First-principles data

Formula	Space group	Method	Remark	Result
cubic O2Ti	Fm-3m, no. 225	DFT (LDA)	-	volume of the unit cell (Z = 4) 106.5 Å³
Sc4TiVNi6	C2/m	DFT (r2SCAN)	-	volume of the unit cell (24 atoms) 354.9 Å³
KRb3Na2Ir2Br12	Cm	DFT (r2SCAN)	-	volume of the unit cell 1324 Å³; number of formula units Z 2
HfIn2Rh4Si	P4/mmm, no. 123	hybrid DFT (HSE06)	-	volume of the unit cell (8 atoms) 124.2 Å³
CuMgZn2	Cmmm, no. 65	DFT (r2SCAN)	-	volume of the unit cell (8 atoms) 116.3 Å³; volume per atom 14.53 Å³
Nb2Cr2CN	P4mm	PET-OMat-S (machine-learned potential)	-	volume of the unit cell (6 atoms) 69.47 Å³
GeSi7Sn6	Imm2, no. 44	GAM	-	volume of the unit cell 755.9 Å³; number of formula units Z 2; volume per atom 27.00 Å³
Br6CsPuSc	C2, no. 5	r²SCAN+rVV10	-	volume of the unit cell (Z = 4) 1450 Å³
CsFe2O8P2	Pmc2_1, no. 26	DFT (r2SCAN)	-	volume of the unit cell (Z = 2) 488.0 Å³
Sm4SbSe3	I4/mmm	DFT-PBEsol	-	volume of the unit cell 445.3 Å³; number of formula units Z 2
Hf3N4Y	P6_3/mmc, no. 194	DFT (r2SCAN)	-	volume of the unit cell 195.7 Å³; number of formula units Z 2
tetragonal BaO3Ti	P4mm, no. 99	DFT-PBEsol	doubtful	volume of the unit cell (5 atoms) 64.06 Å³; volume per atom 12.81 Å³
CuI2Li	Pmn2_1, no. 31	PET-OMAD-S (machine-learned potential)	-	volume of the unit cell (Z = 2) 230.1 Å³
hexagonal Co2Ge	-	AM05	-	volume of the unit cell 66.41 Å³; number of atoms in the cell 6
Ba3NbS9SrTa	P3m1, no. 156	DFT (r2SCAN)	-	volume of the unit cell 410.8 Å³; number of formula units Z 1
BaHgF2Cl2	R-3m	DFT-PBE	-	volume of the unit cell (hexagonal axes) 494.5 Å³; number of formula units Z 3
AlCuHf	P4/nmm, no. 129	DFT (r2SCAN)	-	volume of the unit cell 99.26 Å³; number of formula units Z 2
HfSSe3Sn	Cm, no. 8	r²SCAN+D3(BJ)	-	volume of the unit cell 301.1 Å³; number of atoms in the cell 12
BeO2Rb2	P2_1/c, no. 14	DFT (r2SCAN)	-	volume of the unit cell 362.6 Å³; number of formula units Z 4
perovskite KO3Ta	-	DFT-PBEsol	-	volume of the unit cell 63.38 Å³; number of atoms in the cell 5
Nb	Im-3m, no. 229	DFT-PBE	-	volume of the unit cell (2 atoms) 36.19 Å³
Rh2SnY	I4/mmm, no. 139	DFT (r2SCAN)	-	volume of the unit cell (Z = 2) 144.0 Å³; volume per atom 18.00 Å³
BiSn2Sr	P4/mmm, no. 123	DFT-PBE	-	volume of the unit cell 122.0 Å³; number of atoms in the cell 4
F5ORu2	P3_121, no. 152	DFT (r2SCAN)	-	volume of the unit cell 289.9 Å³; number of atoms in the cell 24; volume per atom 12.08 Å³